First-principles data

According to DFT-LDA, MgZr₂Sn in I4/mmm has a formation energy per atom of -0.4 eV/atom.
According to r2SCAN+rVV10 shifted to the HSE06 gap, AuIn₅Te₈ in P4̄2m has a calculated onset–gap separation (E_onset − E_gap) of 0.08 eV, a threshold energy for direct absorption of 10 per micrometer of 1.91 eV, a direct absorption coefficient at 589 nm of 13 per μm and an ideal solar cell efficiency for a 0.5 μm thick absorber with direct absorption only of 27.8 %.
At the r²SCAN level, Y₄CNSe₂ in P2/m shows a C46 of 13.7 GPa.
According to HSE06+SOC, positive charge carriers (holes) in TiSnO₃ in P2₁/m has a thermoelectric power (TEP) at 300 K with doping of 1e+18 per cubic centimetre of 577 μV K⁻¹, a thermoelectric power (TEP) at 300 K with doping of 1e+19 per cubic centimetre of 379 μV K⁻¹, a thermoelectric power (TEP) at 300 K with doping of 1e+20 per cubic centimetre of 188 μV K⁻¹ and a thermoelectric power (TEP) at 300 K with doping of 1e+21 per cubic centimetre of 51 μV K⁻¹.
According to r²SCAN, YbPd₃B in Pm3̄m has an average QTAIM charge of Yb of 1.53 e, an average QTAIM charge of Pd of -0.51 e and an average QTAIM charge of B of -0.01 e.
According to r²SCAN, MnAsO₂At in P2₁/m has a formation energy per atom of -1.1 eV/atom.
According to r²SCAN, VCuSb in P4/nmm has an electron occupation of the 3d subshell per vanadium atom of 4.0, a centre of gravity of the occupied V 3d states with respect to the Fermi energy of -1.82 eV, an electron occupation of the 3d subshell per copper atom of 9.7, a centre of gravity of the occupied Cu 3d states with respect to the Fermi energy of -3.32 eV, an electron occupation of the 5s subshell per antimony atom of 1.7 and a centre of gravity of the occupied Sb 5s states with respect to the Fermi energy of -9.69 eV.
According to r2SCAN+U+rVV10, Na₂LiVBr₆ in R3 has a DOS effective mass m_d* of the conduction band of 2.6 m_e, an effective density of states in the conduction band at 300 K of 1e+20 cm^-3, an energy offset of the next same-spin conduction band of 1.34 eV, a spin splitting between the conduction band edges of 1.29 eV, a hole effective mass m_p* of 5.0 m_e and a hole DOS effective mass of 7.5 m_e.
At the r2SCAN-L level, Y at the La position in La₂RuNi₃ in R3̄m (1-in-8 replacement) (remark: doubtful: it includes the strain energy of another functional's geometry) shows a ΔE_sub of -0.1 eV.
According to r²SCAN, NdNiIn in P-62m has an unscreened plasma frequency of 3.31 eV, an rms band velocity at the Fermi level of 2.89 ×10⁵ m/s, a product of resistivity and mean free path of 16.0 ×10⁻¹⁶ Ω m², a lowest Drude plasma frequency of 2.83 eV, an ω_p,max of 4.10 eV and a resistivity scaling figure of merit ρλ for the best axis of 10.1 ×10⁻¹⁶ Ω m².
According to r²SCAN, SrBi2O6 in P-31m has a calculated bandgap of 1.7 eV. Measurements on it find an optical gap of 1.93 eV (diffuse reflectance).
According to r2SCAN+U+rVV10, Li2CaMnCl8 in P-1 has a magnetization M of 0.2 μB/atom.
According to r2SCAN+U, LuV₂O₆ in P1̄ has an average phonon frequency of the Lu atoms of 123 cm⁻¹, an average phonon frequency of the V atoms of 355 cm⁻¹ and an average phonon frequency of the O atoms of 446 cm⁻¹.
At the r2SCAN+U+rVV10 shifted to the HSE06 gap level, titanium(II) bromide (TiBr₂) in P6₃mc shows a n_⊥c (λ = 589 nm) of 2.10 and a n_c(589 nm) of 1.96.
According to HSE06+SOC, free carriers (electrons) in BaAg₂SiTe₃S in Cm has a maximum PF/τ at 300 K with a Seebeck coefficient of at least 100 μV/K in magnitude of 3.3 ×10¹⁰ W/(m K² s) and a maximum PF/τ at 600 K with a Seebeck coefficient of at least 100 μV/K in magnitude of 15 ×10¹⁰ W/(m K² s).
At the r2SCAN+rVV10 with HSE06 band edges level, the CuRhO₂ (101̄4) (R3̄m)/CdTe (110) (F4̄3m) heterojunction shows a valence band offset of CuRhO₂ with respect to CdTe of -1.05 eV and a conduction band offset of CuRhO₂ with respect to CdTe of -0.05 eV.